{"formula": "monoclinic Sr4Sn2SiGe3", "sg": "Cm, #8", "xc": "r²SCAN", "mean distance from Ge to its 2 nearest neighbours [Å]": 2.488, "mean distance from Si to its 2 nearest neighbours [Å]": 2.432}